{"formula": "InGaZnO4", "sg": "P2/m", "case": "Li on Zn's site next to Li on Zn's site, an ordered alloy", "xc": "HSE06", "remark": "shallow levels aren't counted", "most negative thermodynamically stable charge state [e]": -2}
{"formula": "CaF2 (calcium fluoride)", "sg": "Fm-3m, no. 225", "case": "point defect F_{i}", "xc": "HSE06", "remark": "shallow levels aren't counted", "most negative thermodynamically stable charge state [e]": -1}
{"formula": "m-hafnium oxide", "case": "N_{O}-Nb_{Hf}", "xc": "HSE06", "remark": "shallow levels aren't counted", "most negative thermodynamically stable charge state [e]": -2}
{"formula": "alpha-quartz SiO2", "sg": "P3221", "case": "S on O's site next to interstitial O", "xc": "HSE06", "remark": "shallow levels aren't counted", "most negative thermodynamically stable charge state [e]": -2}
{"formula": "zinc-blende indium phosphide", "case": "Sn_{In}-V_{In}", "xc": "HSE06", "remark": "Sn_In–v_In can rearrange into a lower defect; shallow levels aren't counted", "most negative thermodynamically stable charge state [e]": -2}
{"formula": "HfZrO4 (HZO)", "sg": "Pc, no. 7", "case": "Al_{Hf}-C_{O}, modeled as an ordered alloy", "xc": "HSE06", "remark": "shallow levels aren't counted", "most negative thermodynamically stable charge state [e]": -3}
{"formula": "monoclinic zirconia", "case": "Ge_{Zr}-Ti_{Zr}", "xc": "HSE06", "remark": "shallow levels aren't counted", "most negative thermodynamically stable charge state [e]": -3}
{"formula": "germanium-I", "case": "In_{Ge}-S_{Ge}", "xc": "HSE06", "remark": "a level of In_Ge–S_Ge(-1) may be missing; shallow levels aren't counted", "most negative thermodynamically stable charge state [e]": -1}
{"formula": "wurtzite beryllium oxide", "sg": "P63mc, no. 186", "case": "V_{Be}-V_{Be}", "xc": "HSE06", "remark": "v_Be–v_Be(-4) may not be converged; v_Be–v_Be can rearrange into a lower defect; shallow levels aren't counted", "most negative thermodynamically stable charge state [e]": -4}
{"formula": "h-BN", "sg": "P63/mmc", "case": "B on N's site next to a vacancy of N", "xc": "HSE06", "remark": "B_N–v_N(-2) has rearranged away from the named sites; shallow levels aren't counted", "most negative thermodynamically stable charge state [e]": -2}
{"formula": "bixbyite indium oxide", "case": "Ga_{In}-N_{O}", "xc": "HSE06", "remark": "shallow levels aren't counted", "most negative thermodynamically stable charge state [e]": -1}
{"formula": "beta-silicon nitride", "case": "B_{Si}-Ge_{Si}", "xc": "HSE06", "remark": "some electrons of B_Si–Ge_Si(-3) may be the host's own; shallow levels aren't counted", "most negative thermodynamically stable charge state [e]": -3}